According to r2SCAN, YPd₄Ge₂ [P4₂/mnm] has an abs. cross section per particle volume (small sphere in water, 400–700 nm) of 22 μm²/μm³ and an abs. cross section per particle volume (small sphere in water, 700–1350 nm) of 4.9 μm²/μm³.
At the r2SCAN level, BaSrZn₂Si₂ [P3̄m1] shows a density of states within about 0.2 eV of the Fermi energy of 0.230 states/eV per atom.
At the r2SCAN level, ZrNbAlC [P6₃mc] shows a plasma energy of 3.59 eV, a root-mean-square Fermi velocity of 5.00 ×10⁵ m/s, an electrical resistivity times electron MFP of 20.4 ×10⁻¹⁶ Ω m², an ω_p,min of 3.37 eV, a largest intraband plasma frequency of 3.69 eV and a resistivity scaling figure of merit ρλ for the best axis of 19.7 ×10⁻¹⁶ Ω m².
At the r²SCAN+rVV10 level, Ti₃P₂S₈ [P3̄m1] shows a plasma energy of 1.10 eV, a root-mean-square Fermi velocity of 2.02 ×10⁵ m/s, an electrical resistivity times electron MFP of 91.0 ×10⁻¹⁶ Ω m², an ω_p,min of 1.08 eV, a largest intraband plasma frequency of 1.12 eV and a resistivity scaling figure of merit ρλ for the best axis of 83.0 ×10⁻¹⁶ Ω m².
According to r2SCAN, Ti2IrSi2 [Immm] has a λ_ep of 0.688 and a mean free path l_e of conduction electrons at 300 K of 2.641 nm.
At the r²SCAN+rVV10 with HSE06 band edges level, CsCuO(100) [Cmcm]/Ga₂O₃(011̄2) [R3̄c] shows a VBM of CsCuO relative to Ga₂O₃ of 2.99 eV and a CBM of CsCuO relative to Ga₂O₃ of 0.540 eV.
According to r2SCAN, CeCr₂Si₂C [P4/mmm] has a bulk resistivity times mean free path along the axis where the product is largest of 21.2 ×10⁻¹⁶ Ω m² and a degree of transport spin polarisation of 15 %.
According to r²SCAN with hybrid band edges, the a-TiO₂/InAs interface (remark: a learned potential made the glass; this method failed its lab check) has a conduction band offset (CBO, TiO₂ relative to InAs) of 1.914 eV and a valence band offset (VBO, hole barrier) of 2.511 eV.